{"formula": "Al3NbB8", "sg": "P6/mmm, hexagonal", "xc": "r²SCAN", "ωln [meV]": 42.1, "clean-limit London penetration depth (r2SCAN) [nm]": 42, "ξ_clean (r²SCAN) [nm]": 216, "relative spread of the superconducting gap Δk across the Fermi surface in r2SCAN [%]": 35, "λep⟨(ħω)²⟩ with the r²SCAN functional [meV²]": 1637}